Calculated properties

[PET-OMat-S (machine-learned potential)] MnFe2Co3Si6 (space group C2/m): unit-cell volume = 255.7 Å³, number of atoms in the cell = 24
[PET-MAD-S 1.6+D3(BJ) (machine-learned potential)] triclinic C₁₈H₂₄N₂O₄ (space group #2): unit-cell volume = 414.4 Å³, number of atoms in the cell = 48